DFT results

When the NaTaO₃/NaNbO₃ heterojunction, coherently strained to (001)-oriented NaTaO₃ is calculated with a dielectric-dependent hybrid with spin–orbit coupling, the valence band lineup (NaTaO₃ measured from NaNbO₃) is -0.201 eV, the computed band gap of NaTaO₃ is 4.481 eV and the computed band gap of NaNbO₃ is 3.532 eV. We ran a dielectric-dependent hybrid with spin–orbit coupling on the β-Al₀.₂₅In₀.₅Ga₁.₂₅O₃/β-Al₁.₅In₀.₂₅Ga₀.₂₅O₃ heterojunction, coherently strained to (010)-oriented β-Ga₂O₃ (remark: this method failed a lab check: barrier for holes) and found that its valence band lineup (β-Al₀.₂₅In₀.₅Ga₁.₂₅O₃ measured from β-Al₁.₅In₀.₂₅Ga₀.₂₅O₃) is 0.298 eV. When In0.75Ga0.25As0.1875P0.8125/Zn0.6875Cd0.3125Se0.75Te0.25 on InP(110) is calculated with HSE06 with spin–orbit coupling, the valence band lineup (In₀.₇₅Ga₀.₂₅As₀.₁₈₇₅P₀.₈₁₂₅ measured from Zn₀.₆₈₇₅Cd₀.₃₁₂₅Se₀.₇₅Te₀.₂₅) is 0.274 eV, the computed band gap of In₀.₇₅Ga₀.₂₅As₀.₁₈₇₅P₀.₈₁₂₅ is 1.152 eV and the computed band gap of Zn₀.₆₈₇₅Cd₀.₃₁₂₅Se₀.₇₅Te₀.₂₅ is 1.626 eV. We ran a dielectric-dependent hybrid with spin–orbit coupling on the KTaO₃/Bi₀.₅La₀.₅ScO₃ heterojunction, coherently strained to (001)-oriented KTaO₃ and found that its valence band lineup (KTaO3 measured from Bi0.5La0.5ScO3) is -0.963 eV, its computed band gap of KTaO₃ is 3.775 eV and its computed band gap of Bi0.5La0.5ScO3 is 3.815 eV. We ran a dielectric-dependent hybrid with spin–orbit coupling on the LaY0.5Ga0.5O3/LaScO3 heterojunction, coherently strained to (001)-oriented LaY0.5Ga0.5O3 and found that its valence band lineup (LaY0.5Ga0.5O3 measured from LaScO3) is 0.045 eV, its computed band gap of LaY0.5Ga0.5O3 is 6.672 eV and its computed band gap of LaScO₃ is 6.153 eV. We ran HSE06 with spin–orbit coupling on the Al₀.₉₃₇₅In₀.₀₆₂₅N/GaN heterojunction, coherently strained to (0001)-oriented GaN (remark: this method failed a lab check: barrier for holes) and found that its valence band lineup (Al0.9375In0.0625N measured from GaN) is -0.521 eV. When the Ga₀.₆₈₇₅In₀.₃₁₂₅Sb/Ga₀.₅In₀.₅Sb heterojunction, coherently strained to (001)-oriented In₀.₂₅Al₀.₇₅Sb is calculated with HSE06 with spin–orbit coupling, the valence band lineup (Ga0.6875In0.3125Sb measured from Ga0.5In0.5Sb) is -0.0265 eV, the computed band gap of Ga0.6875In0.3125Sb is 0.255 eV and the computed band gap of Ga0.5In0.5Sb is 0.271 eV. When the GaAs/Al₀.₅₆₂₅In₀.₄₃₇₅P heterojunction, coherently strained to (110)-oriented GaAs is calculated with HSE06 with spin–orbit coupling, the valence band lineup (GaAs measured from Al0.5625In0.4375P) is 0.796 eV, the computed band gap of GaAs is 1.304 eV and the computed band gap of Al0.5625In0.4375P is 2.196 eV. When the β-Ga₂O₃/β-In₀.₂₅Al₀.₇₅GaO₃ heterojunction, coherently strained to (001)-oriented β-Al₀.₅In₀.₂₅Ga₁.₂₅O₃ is calculated with a dielectric-dependent hybrid with spin–orbit coupling (remark: this method failed a lab check: barrier for holes), the valence band lineup (β-Ga2O3 measured from β-In0.25Al0.75GaO3) is 0.028 eV. We ran a dielectric-dependent hybrid with spin–orbit coupling on the β-Al₀.₇₅In₀.₅Ga₀.₇₅O₃/β-Al₁.₂₅In₀.₅Ga₀.₂₅O₃ heterojunction, coherently strained to (−201)-oriented β-Al₀.₇₅In₀.₅Ga₀.₇₅O₃ (remark: this method failed a lab check: barrier for holes) and found that its valence band lineup (β-Al₀.₇₅In₀.₅Ga₀.₇₅O₃ measured from β-Al₁.₂₅In₀.₅Ga₀.₂₅O₃) is 0.217 eV. When the AlP₀.₂₅As₀.₇₅/Zn₀.₀₆₂₅Mg₀.₉₃₇₅S₀.₅Se₀.₅ heterojunction, coherently strained to (110)-oriented In₀.₀₆₂₅Al₀.₉₃₇₅As is calculated with HSE06 with spin–orbit coupling, the valence band lineup (AlP0.25As0.75 measured from Zn0.0625Mg0.9375S0.5Se0.5) is 1.632 eV, the computed band gap of AlP0.25As0.75 is 1.948 eV and the computed band gap of Zn₀.₀₆₂₅Mg₀.₉₃₇₅S₀.₅Se₀.₅ is 3.762 eV. We ran a dielectric-dependent hybrid with spin–orbit coupling on KTa0.25Sb0.75O3/YScO3 on KTa0.25Sb0.75O3(001) and found that its valence band lineup (KTa₀.₂₅Sb₀.₇₅O₃ measured from YScO₃) is -0.613 eV, its computed band gap of KTa₀.₂₅Sb₀.₇₅O₃ is 3.13 eV and its computed band gap of YScO₃ is 6.61 eV. When CaZr0.5Hf0.5O3/LaSc0.5In0.5O3 on LaSc0.5In0.5O3(001) is calculated with a dielectric-dependent hybrid with spin–orbit coupling, the valence band lineup (CaZr₀.₅Hf₀.₅O₃ measured from LaSc₀.₅In₀.₅O₃) is -0.523 eV, the computed band gap of CaZr₀.₅Hf₀.₅O₃ is 6.240 eV and the computed band gap of LaSc₀.₅In₀.₅O₃ is 6.361 eV. We ran a dielectric-dependent hybrid with spin–orbit coupling on BaZrO3/BaSnO3 on BaSnO3(001) and found that its valence band lineup (BaZrO₃ measured from BaSnO₃) is 0.110 eV, its computed band gap of BaZrO₃ is 5.264 eV and its computed band gap of BaSnO₃ is 3.031 eV. When the PbSnO₃/LaScO₃ heterojunction, coherently strained to (001)-oriented KTaO₃ is calculated with a dielectric-dependent hybrid with spin–orbit coupling, the valence band lineup (PbSnO₃ measured from LaScO₃) is 0.384 eV, the computed band gap of PbSnO₃ is 3.183 eV and the computed band gap of LaScO₃ is 6.200 eV. When the Na0.5K0.5TaO3/CaTi0.25Hf0.75O3 heterojunction, coherently strained to (001)-oriented CaTi0.25Hf0.75O3 is calculated with a dielectric-dependent hybrid with spin–orbit coupling, the valence band lineup (Na0.5K0.5TaO3 measured from CaTi0.25Hf0.75O3) is 0.119 eV, the computed band gap of Na0.5K0.5TaO3 is 3.934 eV and the computed band gap of CaTi0.25Hf0.75O3 is 5.063 eV.